Calculated properties

La2ZnGe2 [C2/m] by r2SCAN → conventional cell volume 497.8 Å³, number of formula units Z 4